Simulation summary

When Th2FeP2 [P63/mmc] is calculated with r²SCAN+rVV10, the unit-cell volume (Z = 2) is 210.0 Å³.

We ran PBE on CsCl-type TaW and found that its unit-cell volume is 34.08 Å³, its number of formula units Z is 1 and its volume per atom is 17.04 Å³.

When MoRu [P4/nmm] is calculated with PBEsol, the unit-cell volume is 58.71 Å³ and the number of atoms in the cell is 4.

We ran PBEsol on K3PS4 [I-43m] and found that its unit-cell volume (Z = 2) is 428.8 Å³ and its volume per atom is 26.80 Å³.

We ran TPSSh on As3Ga2In4P3 [P-4m2] and found that its unit-cell volume (Z = 1) is 304.2 Å³ and its volume per atom is 25.35 Å³.

We ran HSE12s on BaGa2HgZn [Imm2] and found that its unit-cell volume (10 atoms) is 242.0 Å³.

We ran rVV10 on Bi2Se2IBr [Pm] and found that its unit-cell volume is 205.8 Å³, its number of atoms in the cell is 6 and its volume per atom is 34.29 Å³.

When BaHfO8V2 [P-3m1] is calculated with PBEsol, the unit-cell volume is 195.6 Å³, the number of formula units Z is 1 and the volume per atom is 16.30 Å³.

When Co4Nb2TiZn [P4/mmm] is calculated with PBEsol, the unit-cell volume is 104.2 Å³ and the number of atoms in the cell is 8.

When CaNbO6V [Cm] is calculated with r2SCAN, the unit-cell volume is 233.3 Å³, the number of formula units Z is 2 and the volume per atom is 12.96 Å³.

We ran r²SCAN+rVV10 on Br6CsInSn [P312] and found that its unit-cell volume is 365.8 Å³ and its number of formula units Z is 1.

When Ga2Mn2S5 [P-3m1] is calculated with r²SCAN+rVV10, the unit-cell volume (Z = 1) is 177.6 Å³.

We ran MACE-MPA-0 (machine-learned potential) on BaCu2Si [Pmmn] and found that its unit-cell volume (8 atoms) is 175.9 Å³ and its volume per atom is 21.98 Å³.

We ran LDA on PtReS4 [P2/m] and found that its unit-cell volume (Z = 1) is 100.1 Å³.

When Br7Cs2Fe2 [Cm] is calculated with r²SCAN+U+rVV10, the unit-cell volume is 836.2 Å³ and the number of formula units Z is 2.

We ran LDA on D03 GaMn3 [Fm-3m] (remark: not the ground state; doubtful) and found that its unit-cell volume (Z = 4) is 176.7 Å³.

We ran PBEsol on CaCoP2Rh [I-4m2] and found that its unit-cell volume is 144.8 Å³, its number of atoms in the cell is 10 and its volume per atom is 14.48 Å³.

We ran PET-OMAD-S (machine-learned potential) on MoReS2Te2 [Imm2] and found that its unit-cell volume (24 atoms) is 513.3 Å³.

When OS8 [Cm] is calculated with r²SCAN+D4, the unit-cell volume (18 atoms) is 469.3 Å³ and the volume per atom is 26.07 Å³.

When Cu5In2O10Sc3 [C2221] is calculated with r2SCAN, the unit-cell volume (80 atoms) is 1050 Å³ and the volume per atom is 13.12 Å³.

We ran GFN1-xTB (tight binding) on Ge3SnC4 [P3m1] and found that its unit-cell volume is 125.4 Å³, its number of formula units Z is 1 and its volume per atom is 15.67 Å³.

When H6NaNi3 [C2/m] is calculated with r2SCAN, the unit-cell volume (20 atoms) is 182.6 Å³ and the volume per atom is 9.130 Å³.

We ran r2SCAN on Hf2N3Na [Cmc21] and found that its unit-cell volume (Z = 4) is 378.5 Å³ and its volume per atom is 15.77 Å³.

We ran PBEsol on Mo3AlC2 [P63/mmc] and found that its unit-cell volume (12 atoms) is 146.7 Å³.